Simulation summary

r²SCAN+rVV10 predicts that Pb3Sb2Te6 [R-3m] has a total magnetic moment per formula unit of 0.00 μB. HSE06 gives Zr2FeNi9 [P4/mmm] (remark: another spin order may be lower) a total magnetic moment per formula unit of 5.95 μB. PBEsol gives MnMgGe [P4/nmm] (remark: other calculations of this phase find no net moment) a total magnetic moment per formula unit of 1.93 μB. r²SCAN+SOC gives TlCr [Fd-3m] a total magnetic moment per formula unit of 0.00 μB. r²SCAN+U predicts that Mg3Fe3As4O16 [P21/c] has a total magnetic moment per formula unit of 0.00 μB. r2SCAN gives FeNi2Pt9 [P4/mmm] a total magnetic moment per formula unit of 8.13 μB. rVV10 predicts that AgCo2Ru2 [I4mm] (remark: doubtful; another spin order may be lower) has a total magnetic moment per formula unit of 1.03 μB. PBE gives Ti3Os [Pm-3n] a total magnetic moment per formula unit of 0.00 μB. HSE06+D3 predicts that Cs10As2S3 [P4/mmm] has a total magnetic moment per formula unit of 0.00 μB. r2SCAN gives SrCO3 (strontium carbonate) [P62] a total magnetic moment per formula unit of 0.00 μB. HSE06 predicts that NaPd2GaSe4 [P4/nmm] has a total magnetic moment per formula unit of 0.00 μB. r2SCAN predicts that TiCsBO4 [Imm2] has a total magnetic moment per formula unit of 0.00 μB. r²SCAN+rVV10 predicts that Ga4FeN5 [I-4m2] has a total magnetic moment per formula unit of 0.00 μB. r2SCAN gives Ga2NiFe5 [I4/mmm] (remark: another spin order may be lower) a total magnetic moment per formula unit of 12.62 μB. r2SCAN gives BeWB [P4/nmm] a total magnetic moment per formula unit of 0.00 μB. r2SCAN gives Ca5Sr4 [I4/mmm] a total magnetic moment per formula unit of 1.35 μB.